{"compound": "hydromagnesite (Mg5(CO3)4(OH)2·4H2O)", "method": "r2SCAN+rVV10", "cell volume V [Å³]": 674.9, "number of atoms in the cell": 74}
{"compound": "monoclinic SnGe2SiO8", "space_group": "C2/m", "method": "DFT-r2SCAN", "cell volume V [Å³]": 229.7, "number of atoms in the cell": 24}
{"compound": "B20 RhGe", "space_group": "P213", "method": "rMS-RPBEl", "cell volume V [Å³]": 115.2, "number of atoms in the cell": 8}
{"compound": "MgMoTe2Cl2", "space_group": "P3m1", "method": "rev-vdW-DF2", "cell volume V [Å³]": 146.3, "number of formula units Z": 1}